Crystal & Symmetry & Method & Remark & Result \\
\hline
VCo$_2$Zn & P4/mmm, tetragonal & r²SCAN & - & largest magnetic moment from the spin density integrated over an atomic sphere 1.30 μB \\
Pd$_2$NbIn & P4/mmm, tetragonal & r²SCAN & metallic, and in good metals electrons carry most of the heat & bulk-to-shear modulus ratio 2.88; compressional wave velocity 4.81 km s⁻¹; transverse speed of sound 2.34 km s⁻¹; average sound speed v$_{avg}$ 2.63 km s⁻¹; T$_D$ 306 K; minimum lattice thermal conductivity 0.81 W m⁻¹ K⁻¹ \\
Ag2Cr3NbS8 & P2221 & r2SCAN shifted to the HSE06 gap & - & n (E ∥ a, λ = 589 nm) 3.12; refractive index along the b axis at 589 nm 3.18; index of refraction along c at a wavelength of 589 nm 3.06 \\
Sc$_2$Pd$_4$ZnSn & R-3m, rhombohedral & r²SCAN & - & wavelength of the reflectance dip 520 nm; reflectivity at the dip 30 % \\